Simulation summary

O$_{4}$SiZr in I4$_{1}$/amd, tetragonal, $\mathrm{Al_{Si}}$-$\mathrm{La_{Zr}}$ pair / HSE06 / complex binding energy (positive if bound) for $\mathrm{Al_{Si}}^{0}$ + $\mathrm{La_{Zr}}^{-}$ ⇌ ($\mathrm{Al_{Si}}$–$\mathrm{La_{Zr}}$)$^{-}$: 0.05 eV / complex binding energy (positive if bound) for $\mathrm{Al_{Si}}^{-}$ + $\mathrm{La_{Zr}}^{-}$ ⇌ ($\mathrm{Al_{Si}}$–$\mathrm{La_{Zr}}$)$^{2-}$: -0.43 eV
Zr2Ag2GeSiAs2 in P-4m2 / r2SCAN / principal component of the electric field gradient at the zirconium site: 3.04 ×10²¹ V/m² / Zr quadrupolar asymmetry parameter η$_{Q}$: 0.20 / absolute value of the nuclear quadrupole coupling constant of zirconium: 12.9 MHz / highest NQR transition frequency for Zr: 3.85 MHz / principal component of the electric field gradient at the germanium site: -13.8 ×10²¹ V/m² / Ge quadrupolar asymmetry parameter η$_{Q}$: 0.00
InLaMgZn$_{2}$ in I$\bar{4}$m2, tetragonal, $\mathrm{Pb_{In}}$ defect, sublattice concentration 1/5 / r2SCAN / substitutional energy: 0.1 eV
O$_{7}$STe$_{2}$ in Pmn2$_{1}$, orthorhombic / r2SCAN+rVV10 and r2SCAN (remark: signs depend on the cell's orientation) / piezo constant e15: 0.16 C/m2 / piezo constant e24: 0.12 C/m2 / piezo constant e31: 0.71 C/m2 / piezo constant e32: 0.53 C/m2 / piezo constant e33: 0.95 C/m2
GaNbO$_{6}$Sr$_{2}$ in I4/m, tetragonal, $\mathrm{F_{O}}$ defect, 8h position, fractional coordinates 0.22, 0.28, 0 / r2SCAN with HSE06 band edges (remark: further charges may be stable) / charge-state transition level (+/0) referenced to the VBM: 4.00 eV / charge-state transition level (+/0) under the CBM: 0.96 eV
BrCeCl$_{3}$ in C2/m, monoclinic / r2SCAN+rVV10 / energy above the convex hull: 49 meV per atom / cohesive energy per atom: 4.11 eV per atom / crystal density: 4.03 g/cm3
wolframite-type MgMoO$_{4}$ / PBEsol / bulk modulus B$_{0}$: 137 GPa
CuRh$_{2}$Si$_{3}$Y$_{2}$ in Amm2, orthorhombic / r2SCAN / CIELAB lightness L*: 75 / CIELAB a*: 1 / b* (CIELAB color): 11 / CIE 1976 a,b chroma: 11
InSe$_{3}$Sn$_{2}$ in I4/mmm, tetragonal / r2SCAN+rVV10 / optical absorption per unit volume of a small spherical particle in water between 400 and 700 nm: 10 μm²/μm³ / optical absorption per unit volume of a small spherical particle in water between 700 and 1350 nm: 3.9 μm²/μm³
VW4Mo2 in P-1 / r2SCAN / V 3d orbital occupancy per atom: 3.9 / centroid of the occupied V 3d PDOS (E$_{F}$ = 0): -1.80 eV / W 5d orbital occupancy per atom: 4.9 / centroid of the occupied W 5d PDOS (E$_{F}$ = 0): -2.96 eV / Mo 4d orbital occupancy per atom: 5.2 / centroid of the occupied Mo 4d PDOS (E$_{F}$ = 0): -2.87 eV
NiCuGaAl in F-43m / r2SCAN / electronic density of states at the Fermi level N(E$_{F}$): 0.22 per eV per atom
N$_{7}$P$_{4}$Rb in Pnma, orthorhombic / r2SCAN / c$_{v}$ at 298 K: 0.554 kJ/(kg K)
InLaZn in P6$_{3}$/mmc, hexagonal / r2SCAN / spin polarisation at the Fermi level: 0.0 %
Ba5Au2Sn in I4/mcm / r2SCAN / total spin magnetic moment with spin-orbit coupling: 0.26 μB per formula unit
ordered CaTe$_{0.8}$Se$_{0.2}$ in Immm, orthorhombic / r2SCAN+rVV10 / hole effective mass along a: 0.29 m_0 / m*$_{h}$,∥c: 0.78 m_0 / hole eff. mass (b direction): 0.81 m_0
Hf4ZrRh5 in P4/mmm / r2SCAN / orbital-resolved DOS at E$_{F}$ for Hf 5d (eV⁻¹ per Hf atom): 0.62 / orbital-resolved DOS at E$_{F}$ for Zr 4d (eV⁻¹ per Zr atom): 1.35 / orbital-resolved DOS at E$_{F}$ for Rh 4d (eV⁻¹ per Rh atom): 0.59
AuGaSr$_{4}$ in C2/c, monoclinic / r2SCAN / principal component of the electric field gradient at the gallium site: 5.00 ×10²¹ V/m² / Ga quadrupolar asymmetry parameter η$_{Q}$: 0.53 / absolute value of the nuclear quadrupole coupling constant of gallium: 20.7 MHz / highest NQR transition frequency for Ga: 10.8 MHz
FeGa$_{2}$O$_{8}$Te in Cmmm, orthorhombic / HSE06 / calculated bandgap: 0.6 eV
AsCeO$_{4}$ in P2$_{1}$/c, monoclinic / r2SCAN+U / electron density-of-states effective mass: 34 m_0 / effective density of states in the conduction band at room temperature: 5e+21 cm⁻³ / energy offset of the next same-spin conduction band: 0.00 eV / E$_{CBM}$(opposite spin) − E$_{CBM}$: 0.58 eV / hole DOS effective mass: 26 m_0 / N$_{v}$ at room temperature: 3.3e+21 cm⁻³
Mg2CdZnO4 in I-42m / r2SCAN / highest polar LO phonon frequency: 631 1/cm
NaP in P2$_{1}$2$_{1}$2$_{1}$, orthorhombic, $\mathrm{Ge_{P}}$ defect, Wyck. 4a, frac. coords. 0.15 0.18 0.12, most defect-favoring growth limit / r2SCAN with HSE06 band edges / E$_{f}$(q = +1, E$_{F}$ = E$_{VBM}$): 0.73 eV / E$_{f}$(q = 0, E$_{F}$ = E$_{VBM}$): 0.83 eV / E$_{f}$(q = -1, E$_{F}$ = E$_{VBM}$): 1.47 eV
Ca$_{2}$InNi$_{4}$Sb$_{3}$ in P$\bar{4}$m2, tetragonal / r2SCAN / reflectivity (450 nm): 31 % / reflectivity (550 nm): 45 % / reflectivity (633 nm): 52 % / reflectivity (650 nm): 51 %
SrBi2ZrO6 in R3 / r2SCAN shifted to the HSE06 gap / static refractive index n(0): 2.22 / optical permittivity ε$_{opt}$: 4.92 / n at 589 nm: 2.30 / long-wavelength Δn: 0.055 / birefringence at a wavelength of 589 nm: 0.066 / reciprocal dispersive power: 20
Na$_{2}$Ni(CN)$_{4}$·3H$_{2}$O in P$\bar{1}$, triclinic / r2SCAN+rVV10 / bulk modulus B$_{0}$: 25 GPa
Al$_{3}$Li in R$\bar{3}$m, rhombohedral / r2SCAN / bulk modulus B$_{0}$: 61 GPa
Ca$_{3}$Cu$_{4}$Zn$_{4}$ in I$\bar{4}$3m, cubic / r2SCAN / shear modulus μ: 28 GPa / Young modulus: 73 GPa
B$_{5}$F$_{3}$O$_{7}$Pb in Cmc2$_{1}$, orthorhombic, at 300 kelvin / r2SCAN / third-order force as a percentage of the second-order force for classical thermal displacements: 11
BiCa$_{4}$Ge in C2/c, monoclinic / r2SCAN / Drude plasma frequency: 2.06 eV / v$_{F}$,rms: 4.99 ×10⁵ m/s / product of resistivity and mean free path: 66.6 ×10⁻¹⁶ Ω m² / plasma frequency along the direction where it is lowest: 0.48 eV / ω$_{p}$,max: 3.47 eV / ρ × λ (best axis): 24.9 ×10⁻¹⁶ Ω m²
Cu6TaNbS8 in P-4m2 / r2SCAN / rms displacement of S along c at 298 K: 0.098 Å / rms thermal displacement of S atoms normal to the c axis at 298 K: 0.099 Å
Cu4Au2Ga in Cmmm / r2SCAN / CIELAB lightness L*: 85 / CIELAB a*: 4 / b* (CIELAB color): 7 / CIE 1976 a,b chroma: 8
Fr2AmF6 in P-3m1 / r2SCAN / m(Am): 4.49 μ_B
CCo$_{2}$CrGa in P4/mmm, tetragonal / r2SCAN / orbital-resolved DOS at E$_{F}$ for Cr 3d (eV⁻¹ per Cr atom): 0.84 / orbital-resolved DOS at E$_{F}$ for Co 3d (eV⁻¹ per Co atom): 0.86 / orbital-resolved DOS at E$_{F}$ for Ga 4s (eV⁻¹ per Ga atom): 0.029 / orbital-resolved DOS at E$_{F}$ for Ga 4p (eV⁻¹ per Ga atom): 0.16 / orbital-resolved DOS at E$_{F}$ for C 2p (eV⁻¹ per C atom): 0.11